Computed values

* LiScPtAl (space group F-43m): r2SCAN meta-GGA states at Fermi level with spin-orbit coupling 0.69 per eV per atom, cohesive energy with spin-orbit coupling 4.52 eV/atom
* RuBaTeO6 (space group P312, #149): GW (G0W0@r2SCAN) theoretical band gap 1.80 eV